Calculated properties

(001) monoclinic TlCsF₂ surface [C2/m, no. 12], 10.8 Å film
functional: DFT-HSE06
surface electron affinity χ: 1.6 eV

monoclinic La₄PNTe₂ [P2/m, no. 10]
functional: r2SCAN+rVV10
ε″ (interband, 0.5 eV): 20
ε″ (interband, 0.75 eV): 8.2
ε″ (interband, 1 eV): 9.4
ε″ (interband, 1.25 eV): 9.9
ε″ (interband, 1.5 eV): 5.5
ε″ (interband, 2 eV): 3.2

monoclinic Mo₃W₂Mg₅Sr₁₀O₃₀ [C2/m, no. 12]
functional: r2SCAN shifted to the HSE06 gap
direct optical absorption onset E_onset at 1 μm⁻¹: 3.87 eV
theoretical onset energy in excess of the band gap E_g: 0.30 eV
direct optical absorption onset E_onset at 10 μm⁻¹: 4.26 eV
coefficient of direct absorption for 589 nm light: 0.00 per μm
photovoltaic efficiency limit of a 0.5 μm film from direct optical transitions: 0.2 %

tetragonal MoGaBa₂O₆ [I4/mmm, no. 139]
functional: r2SCAN+U
C11: 310 GPa
C12: 81.2 GPa
C13: 115 GPa
C33: 233 GPa
C44: 97.7 GPa
C66: 63.3 GPa